Computed values

| Compound | Space group | Theory | Energy of formation [eV per atom] |
|---|---|---|---|
| (C<sub>8</sub>H<sub>12</sub>N<sub>2</sub>)(Br<sub>2</sub>) | Immm, no. 71 | r2SCAN+D4 | -0.09 |